- 1T-PtS2: r2SCAN+SOC (remark: The undoped crystal's own electrons and holes change the coefficient by 10 μV/K or more up to 10¹⁸ per cm³ at 600 K and up to 10¹⁹ at 900 K, and the second set's often at heavier doping and lower temperature too. Those values, of which some even have their sign reversed, hang on the gap, and on giving electrons and holes the same relaxation time. r2SCAN usually makes a gap too narrow. HSE06 gives these bands a gap of 1.29 eV) undoped conductivity over relaxation time (a, 600 K) 0.0069 ×10¹⁸ per Ω m s, undoped conductivity over relaxation time (a, 900 K) 0.21 ×10¹⁸ per Ω m s, undoped conductivity over relaxation time (c, 600 K) 0.0064 ×10¹⁸ per Ω m s, undoped conductivity over relaxation time (c, 900 K) 0.18 ×10¹⁸ per Ω m s
- Sc2Pt3Al (R-3m, no. 166): r2SCAN mean interband ε2 from 800 to 2500 nm 32
- NiCoRhO4 (P4_122, no. 91), T/K = 300: r2SCAN+U lattice thermal conductivity (a) 18 W/(m K), lattice thermal conductivity (b) 18 W/(m K), lattice thermal conductivity (c) 17 W/(m K)
- Ba2Ga5Ge3 (Ibam, no. 72): r2SCAN unscreened plasma energy of free electrons 4.51 eV, least unscreened plasma energy over polarisations 1.85 eV, lowest plasmon 12.21 eV, sunlight absorbed by an opaque piece 39 %, daylight through a 10 nm film 18 %, width of hyperbolic range 0.45 eV
- rutile NiF2 (P4_2/mnm, no. 136): PBE0 formation energy -2.50 eV per atom [experiment: formation enthalpy = -651.5 kJ/mol (298 K)]
- BaPbGeS4 (P21/m): r2SCAN+rVV10 band centre from the valence band top (filled shells, Ge 4s) -9.92 eV, electrons per atom (filled shells, Ge 4p) 2.2, electrons per atom (filled shells, S 3p) 4.8, band centre from the valence band top (filled shells, S 3p) -1.78 eV
- Ba3Mg2As4 (C2/m), (010) surface, 6.8 Å film: PBEsol surface ionization energy 3.05 eV
- Rb2AgU3Se8 (Cm, no. 8): r2SCAN+rVV10 magnetisation 0.12 T, spin polarisation at Fermi level 100 %
- Ge3Se2I2 (C2/m, no. 12): HSE06 calculated least direct gap 1.17 eV, calculated band gap with spin-orbit coupling 1.10 eV, calculated least direct gap with spin-orbit coupling 1.12 eV
- interface between a-HfO2 and 3C-SiC: r2SCAN with hybrid band edges (remark: a learned potential made the glass; this method failed its lab check) electron barrier 2.367 eV, hole barrier 1.643 eV [experiment: the interface of HfO2 with SiC (4H): conduction band offset = 1.1 eV (HfO2's edge is the higher); the interface of SiC with HfO2 (amorphous): valence band offset = 1.74 eV (in size, film, approximate)]
- BaAl2Se4 (Cccm, no. 66), T/K = 300: r2SCAN+rVV10 frequency below which heat is carried (50%) 41 cm-1, frequency below which heat is carried (90%) 151 cm-1
- Fm-3m Pd(111) on P6422 TaSi2(0001): r2SCAN+rVV10 work of separation 5.20 J/m², shortest distance across 2.44 Å, contact potential 1.08 eV